DFT results

crystal	symmetry	case	experiment	method	remark	result
(100)-oriented PdAuSn6Sb2 surface	No. 5	11.6-Å-thick slab	-	r²SCAN	doubtful: the cells may differ in a second way, such as a distortion that only some of them made, so their differences needn't come from the stated change	work function Φ 4.20 eV
ZrSi6C3Ge4	No. 8	-	-	MS1	doubtful: it includes the strain energy of another functional's geometry	formation energy 0.10 eV/atom
BeCdSi2Sb4	No. 82	-	-	r²SCAN	-	formation energy 0.05 eV/atom
Mg4SeTe3	No. 65	-	-	GGA-PBEsol	-	compression modulus 53 GPa
Si(110) with a Sc5Si3 overlayer, with segregated O	-	-	-	r²SCAN with HSE06 band edges	this method failed its lab check	E_c − E_F at the interface 0.21 eV; E_F − E_v at the interface 0.91 eV
C10H18MnN4O10	C2/m	-	-	r²SCAN+U+rVV10	-	frequency of the highest phonon mode 3489 1/cm; highest long-wavelength LO phonon frequency ω_LO 3487 1/cm
(001)-oriented BaCuBSe3 surface	No. 12	14.1-Å-thick slab	-	GGA-PBEsol	-	surface ionization potential (IP) 4.34 eV
CdHgZn2Te4	P-42m	-	-	HSE	-	electron effective mass m* 0.09 m₀
TiGeO3	No. 87	-	-	r²SCAN+U+rVV10	-	basal-plane hole effective mass 1.1 m₀; effective mass of holes in the c direction 1.9 m₀
La2ZnIn3	No. 8	-	-	r²SCAN	-	ω_p 2.35 eV; root-mean-square Fermi velocity 4.14 ×10⁵ m/s; bulk resistivity × electron mean free path 39.9 ×10⁻¹⁶ Ω m²; minimum plasma energy ħω_p 2.27 eV; ω_p,max 2.42 eV; ρ_0λ along the best axis 35.2 ×10⁻¹⁶ Ω m²
LaY2RhPd2Al3	No. 38	-1.5% strain applied along the [001] axis	-	OFR2	-	density of states within about 0.2 eV of the Fermi energy 0.674 states/eV per atom
Ba2CaRuO6	No. 225	-	-	r²SCAN	-	interband ε_2 at 0.5 eV 1.3; interband ε_2 at 0.75 eV 0.17; interband ε_2 at 1 eV 0.15; interband ε_2 at 1.25 eV 0.47; interband ε_2 at 1.5 eV 0.88; interband ε_2 at 2 eV 4.3
MgIn2Se4	Fd-3m	-	-	r²SCAN+rVV10	-	EFG asymmetry parameter η at the Se site 0.00
SrLaAsSe	No. 160	-	-	HSE	-	calculated lowest direct bandgap 1.71 eV; calculated energy gap including spin-orbit interaction 1.27 eV
MgZn2Te3	C2221	-	-	DD-RSH-CAM	-	calculated electronic band gap 2.82 eV
Pd4CoNi	No. 129	-	-	PET-OMat-S (machine-learned potential)	-	Hill shear modulus 64.07 GPa; Hill-averaged Young's modulus 169.8 GPa; C11 258.6 GPa; C12 90.37 GPa; C13 138.2 GPa; C33 205.3 GPa
RbH2PO3	P21/c	Ba on Rb's site, site 4e at 0.05 0.02 0.23	-	HSE	-	(1+/1-) charge transition level above the VBM 5.98 eV; (1+/1-) charge transition level below the CBM 2.12 eV
MnCo3Zn2	Cmmm	-	-	r²SCAN	-	average Bader charge of Mn 0.47 e; average Bader charge of Co -0.20 e; average Bader charge of Zn 0.06 e
(100)-oriented Ru3Co3Ni2Al4 surface	No. 10	6.1-Å-thick slab	-	GGA-PBEsol	-	mean nearest-neighbour distance 2.431 Å; film thickness (nucleus to nucleus) 4.241 Å; minimum nearest-neighbour distance 2.361 Å
Ba2SrAl2As4	No. 12	-	-	r²SCAN+rVV10	-	shear elastic modulus 25.9 GPa; tensile modulus 64.7 GPa; Poisson ratio 0.25; mass per unit volume 4.73 g/cc; hydrostatic bulk modulus 42.6 GPa; universal anisotropy index A^U 0.49
C8H13CdCl2N5O4	No. 2	-	-	r²SCAN+rVV10	-	ratio of bulk modulus to shear modulus 2.86; P-wave velocity V_P 3.88 km s⁻¹; speed of sound (transverse waves) 1.90 km s⁻¹; mean sound speed 2.13 km s⁻¹; T_D 295 K; minimum lattice thermal conductivity 0.92 W/mK
Sr2MgBiSb	No. 36	-	-	r²SCAN and r²SCAN+rVV10	-	electronic contribution to the dielectric constant 9.20; ε_ion 6.16; n 3.03; linear birefringence 0.069; reflectance in the transparent region below the gap 0.254; electronic polarizability 30.0 Å³ per formula unit
ruthenium tetracarbonyl	No. 72	mobile electrons	-	r²SCAN + spin-orbit coupling	-	max. power factor/τ (T = 300 K) 39 ×10¹⁰ W/(m K² s); max. power factor/τ (T = 600 K) 52 ×10¹⁰ W/(m K² s); max. power factor/τ (T = 900 K) 53 ×10¹⁰ W/(m K² s)
BaSrPt2	No. 187	-	-	r²SCAN	-	occupation n_5p per Ba atom 6.0; DOS-weighted average of E − E_F over occupied Ba 5p states -13.72 eV; occupation n_5d per Pt atom 9.4; DOS-weighted average of E − E_F over occupied Pt 5d states -2.88 eV
KZn4P2As	No. 123	-	-	GGA-PBEsol	-	softest optical mode frequency at q = 0 (negative if unstable) -34.85 1/cm
Li2SiTeS2	No. 36	-	-	r²SCAN	-	volume per atom 22.8 Å³/atom
Ag3MnO4	C2/c	-	-	r²SCAN+U	-	ratio of bulk modulus to shear modulus 6.07; P-wave velocity V_P 3.76 km s⁻¹; speed of sound (transverse waves) 1.38 km s⁻¹; mean sound speed 1.57 km s⁻¹; T_D 193 K; minimum lattice thermal conductivity 0.62 W/mK
WMoO6	No. 160	holes	-	HSE06 + spin-orbit coupling	-	thermopower at 900 K for a doping level of 1e+18 cm⁻³ 850 uV/K; thermopower at 900 K for a doping level of 1e+19 cm⁻³ 651 uV/K; thermopower at 900 K for a doping level of 1e+20 cm⁻³ 453 uV/K; thermopower at 900 K for a doping level of 1e+21 cm⁻³ 254 uV/K
SnN7H16Se3	P-1	-	SnN7H16Se3 (triclinic): density = 2.618 g/cm³ (calculated from X-ray cell)	r²SCAN+rVV10	-	energy above the convex hull 138 meV atom⁻¹; energy of cohesion 3.26 eV/atom; mass per unit volume 2.71 g/cc; formation energy with SOC -0.205 eV/atom
V3Ga2C	No. 213	-	-	r²SCAN	-	average Bader volume per V atom 10.1 Å³; average Bader volume per Ga atom 15.3 Å³; average Bader volume per C atom 11.0 Å³
Ti3Ga	No. 63	-	-	r²SCAN	-	mass per unit volume 5.481 g/cc; mean nearest-neighbour distance 2.783 Å; cell length a 5.683 Å; cell parameter along the b axis 9.846 Å; c 4.620 Å; ⟨d⟩ from the Ga site to its 12 NNs 2.827 Å
CaFe2Al9	No. 191	-	-	r²SCAN	-	average on-site plus induced spin moment μ_s per Fe 0.79 Bohr magnetons